Calculated properties

Task: estimate the LDA result for AgAuAl$_{2}$S$_{4}$ (space group I-4) (remark: doubtful: the cell and its end members may not have kept one structure).
Answer: mixing enthalpy with respect to I-42d AgAlS$_{2}$ and I-42d AuAlS$_{2}$ -1.023 meV per atom